Sn3Pd9Ca2 (#63); DFT-r2SCAN; energy above hull 0.0 meV/atom; cohesive energy 4.29 eV/atom; states at Fermi level 0.42 per eV per atom; unenhanced Sommerfeld coefficient 13.9 mJ/(mol K²); density 9.02 g/cm³; formation energy with spin-orbit coupling -0.652 eV/atom
Ir2FeHf3 (#123), +1.2% isotropic strain within the (001) plane; PBEsol+DMFT; electronic heat capacity coefficient γ 28.464 mJ/(mol K²)
Pd4Y3Ge6 (#11); DFT-r2SCAN; energy above hull 33 meV/atom; cohesive energy 4.79 eV/atom; states at Fermi level 0.34 per eV per atom; unenhanced Sommerfeld coefficient 10.5 mJ/(mol K²); density 7.60 g/cm³
amorphous Si76B24 oxynitride with 12% N; r2SCAN+rVV10 (remark: a learned potential made the glass; the cells have voids); vibrational entropy at 300 K 1.58 k_B per atom; zero-point energy 111 meV/atom
Au7In3 with Ag on 21 of 42 Au sites and Sb on 5 of 18 In sites; DFT-r2SCAN (remark: it fails the test of stability); volume change on forming from the elements -5.69 %; heat of formation -0.0822 eV/atom; energy above competing phases 0.0411 eV/atom
TlBa2F8 (Imm2); DFT-r2SCAN; energy above hull 71 meV/atom; cohesive energy 4.20 eV/atom; states at Fermi level 0.47 per eV per atom; unenhanced Sommerfeld coefficient 12.1 mJ/(mol K²); density 6.29 g/cm³; formation energy with spin-orbit coupling -2.991 eV/atom
ordered Mg0.5Hg0.5O (#166); r2SCAN, harmonic; ratio of the lowest phonon gap's upper edge to its lower (1 if there is no gap) by r2SCAN 1.27; zero-point energy by r2SCAN 59.6 meV per atom; vibrational entropy at 298 K by r2SCAN 46.0 J/(mol K)
CeCo4B4-type Rh4YB4; DFT-r2SCAN; vibrational entropy (50 K) 15.3 J/(mol K); vibrational entropy (100 K) 60.3 J/(mol K); vibrational entropy (200 K) 146.7 J/(mol K); vibrational entropy (298 K) 215.1 J/(mol K); vibrational entropy (600 K) 356.4 J/(mol K); vibrational entropy (1000 K) 467.1 J/(mol K)
Au4Pd3Ta (#12); DFT-r2SCAN; energy above hull 76 meV/atom; cohesive energy 4.42 eV/atom; states at Fermi level 0.47 per eV per atom; unenhanced Sommerfeld coefficient 8.88 mJ/(mol K²); density 16.38 g/cm³; formation energy with spin-orbit coupling -0.193 eV/atom
Ba4Cu3Zn (Pmm2); DFT-r2SCAN; energy above hull 50 meV/atom; cohesive energy 2.69 eV/atom; states at Fermi level 0.70 per eV per atom; unenhanced Sommerfeld coefficient 13.12 mJ/(mol K²); density 4.69 g/cm³
Ni6SiTe2 (#107); DFT-r2SCAN; energy above hull 54 meV/atom; cohesive energy 4.38 eV/atom; states at Fermi level 0.55 per eV per atom; unenhanced Sommerfeld coefficient 11.61 mJ/(mol K²); density 8.31 g/cm³; formation energy with spin-orbit coupling -0.245 eV/atom
ordered Mg0.75Zn0.25O (#166); DFT-r2SCAN; vibrational entropy (50 K) 0.6 J/(mol K); vibrational entropy (100 K) 4.6 J/(mol K); vibrational entropy (200 K) 18.2 J/(mol K); vibrational entropy (298 K) 31.6 J/(mol K); vibrational entropy (600 K) 61.6 J/(mol K); vibrational entropy (1000 K) 86.0 J/(mol K)
Sr2NbO4 (I4/mmm), (100) surface, 4.0 Å film; PBEsol+DMFT; electronic heat capacity coefficient γ 9.842 mJ/(mol K²)
amorphous 72Al2O3·28La2O3; r2SCAN+rVV10 (remark: a learned potential made the glass); vibrational entropy at 300 K 2.04 k_B per atom; zero-point energy 79.7 meV/atom
amorphous 66.7Al2O3·13.5Y2O3·19.8TiO2; r2SCAN+rVV10 (remark: a learned potential made the glass); vibrational entropy at 300 K 1.76 k_B per atom; zero-point energy 84.7 meV/atom
(100) Mo8Ti surface (#12), film 6.0 angstroms in thickness; PBEsol+DMFT; electronic heat capacity coefficient γ 28.728 mJ/(mol K²)
Al3AgTa2 (#194); DFT-r2SCAN; energy above hull 13 meV/atom; cohesive energy 5.20 eV/atom; states at Fermi level 0.19 per eV per atom; unenhanced Sommerfeld coefficient 2.64 mJ/(mol K²); density 9.66 g/cm³; formation energy with spin-orbit coupling -0.278 eV/atom
amorphous Ge40Se39S21; r2SCAN+rVV10 (remark: a learned potential made the glass); vibrational entropy at 300 K 4.46 k_B per atom; zero-point energy 31.6 meV/atom
Mo2RhNi (Pmmm); PET-OMAD-S (machine-learned potential); lowest optical phonon at the zone centre (negative if imaginary) 108.5 cm⁻¹; mean linear thermal expansion coefficient at 300 K 8.566 10⁻⁶/K; mean Grüneisen parameter at 300 K 2.239; heat capacity at constant pressure at 300 K 95.44 J/(mol K); entropy at 298.15 K 123.28 J/(mol K)
Pt2SrB2C (#139); DFT-r2SCAN; energy above hull 39 meV/atom; cohesive energy 6.09 eV/atom; states at Fermi level 0.13 per eV per atom; unenhanced Sommerfeld coefficient 1.86 mJ/(mol K²); density 10.52 g/cm³; formation energy with spin-orbit coupling -0.546 eV/atom
Ga4SrO7 (#15); DFT-r2SCAN; vibrational entropy (50 K) 19 J/(mol K); vibrational entropy (100 K) 70 J/(mol K); vibrational entropy (200 K) 168 J/(mol K); vibrational entropy (298 K) 250 J/(mol K); vibrational entropy (600 K) 427 J/(mol K); vibrational entropy (1000 K) 571 J/(mol K)
Co4Ir2TaTi (#25); PBEsol+DMFT; electronic heat capacity coefficient γ 25.480 mJ/(mol K²)
ScHfRh2 (P4/mmm); DFT-r2SCAN; energy above hull 20 meV/atom; cohesive energy 6.31 eV/atom; states at Fermi level 0.75 per eV per atom; unenhanced Sommerfeld coefficient 7.08 mJ/(mol K²); density 10.49 g/cm³; formation energy with spin-orbit coupling -0.993 eV/atom
SmMnO3 (Pnma); r2SCAN+U; isochoric heat capacity (50 K) 14.0 J/(mol K); isochoric heat capacity (100 K) 39.5 J/(mol K); isochoric heat capacity (200 K) 79.5 J/(mol K); isochoric heat capacity (298 K) 99.0 J/(mol K); isochoric heat capacity (600 K) 117.0 J/(mol K); isochoric heat capacity (1000 K) 122.0 J/(mol K)